DFT results

crystal  space group  method  remark  result
R8 Ge  -  Tersoff (force field)  doubtful: it relaxed to a cell whose proportions differ from the given one's by over 8%  conventional cell volume (hexagonal axes, 24 atoms) 496.2 Å³; volume per atom 20.67 Å³
Mg2SrS3  P-3m1, No. 164  WC  -  conventional cell volume 123.4 Å³; number of formula units Z 1
ScB3N4  Cm, No. 8  PBEsol  -  conventional cell volume (Z = 2) 135.6 Å³
HfZr3Se4S4  C2, No. 5  r2SCAN  -  conventional cell volume 607.2 Å³; number of formula units Z 2; volume per atom 25.30 Å³
Fe3O4  I212121, No. 24  r2SCAN+U  -  conventional cell volume (56 atoms) 605.4 Å³; volume per atom 10.81 Å³
TaNiTe5  Cmcm  BEEF-vdW  -  conventional cell volume (Z = 4) 793.7 Å³
Zn5SSe2Te2  Cm, No. 8  HSE06  -  conventional cell volume 493.4 Å³; number of atoms in the cell 20
GaScO3  R-3, No. 148  PET-MAD-S 1.6 (machine-learned potential)  -  conventional cell volume (hexagonal axes) 319.8 Å³; number of atoms in the cell 30
BaMgCuAs2  I-4m2, No. 119  PBEsol  -  conventional cell volume 222.3 Å³; number of atoms in the cell 10
Sr2HfTiO6  P4/mmm, No. 123  HSE06  -  conventional cell volume (10 atoms) 128.7 Å³; volume per atom 12.87 Å³
ZrTiN  Pmn21, No. 31  LDA  -  conventional cell volume 81.40 Å³; number of formula units Z 2
γ-CuBr  -  optB86b-vdW  -  conventional cell volume (8 atoms) 181.7 Å³
SrMgSb  I4/mmm, No. 139  MACE-MPA-0 (machine-learned potential)  -  conventional cell volume 365.0 Å³; number of atoms in the cell 12; volume per atom 30.41 Å³
Zr4As3P  P-3m1, No. 164  r2SCAN  -  conventional cell volume (8 atoms) 159.8 Å³; volume per atom 19.97 Å³
AgWF8  P21/m, No. 11  r2SCAN+U  -  conventional cell volume 276.8 Å³; number of formula units Z 2
Hg4Ag3  I4/mmm, No. 139  HISS  -  conventional cell volume 284.6 Å³; number of atoms in the cell 14
TiGe2  P6222, No. 180  LDA  -  conventional cell volume 136.1 Å³; number of atoms in the cell 9; volume per atom 15.13 Å³
AgHg3BiO6  R-3c, No. 167  SCAN+rVV10  -  conventional cell volume (hexagonal axes) 1044 Å³; number of atoms in the cell 66
NbW2Se4S2  R3m  r2SCAN+rVV10  -  conventional cell volume (hexagonal axes) 548.1 Å³; number of formula units Z 3; volume per atom 20.30 Å³
Na3RhH4  Cmcm, No. 63  r2SCAN  -  conventional cell volume 425.3 Å³; number of atoms in the cell 32
TaWS4  P-6m2  PBE+D3(BJ)  -  conventional cell volume 108.5 Å³; number of formula units Z 1
Ca2H3F  Pmc21, No. 26  r2SCAN  -  conventional cell volume 147.5 Å³; number of atoms in the cell 12; volume per atom 12.29 Å³
Cs2MgI4  I4/mmm, No. 139  PBEsol  -  conventional cell volume (Z = 2) 625.1 Å³
CdFeO2  P4/mmm  PET-OMat-S (machine-learned potential)  -  conventional cell volume 49.39 Å³; number of atoms in the cell 4
Mo2SSe3  P-3m1, No. 164  optB88-vdW  -  conventional cell volume (12 atoms) 247.1 Å³
tetragonal Rb2KScF6  -  r2SCAN  -  conventional cell volume (Z = 2) 362.6 Å³
LaPd6Ga4  P-6m2  r2SCAN  -  conventional cell volume (Z = 1) 183.5 Å³
La2PH3  P-3m1, No. 164  r2SCAN  -  conventional cell volume (6 atoms) 98.16 Å³
LiZn2Ga  Fm-3m  r2SCAN  -  conventional cell volume (Z = 4) 231.7 Å³
Li2NiMnO4  P2/c, No. 13  r2SCAN+U  -  conventional cell volume (Z = 2) 137.6 Å³
HfZrV6Ge4  Amm2, No. 38  MACE-MPA-0 (machine-learned potential)  -  conventional cell volume 373.9 Å³; number of formula units Z 2
Sn2Ge6Se6TeS  Imm2  BEEF-vdW  -  conventional cell volume 834.1 Å³; number of formula units Z 2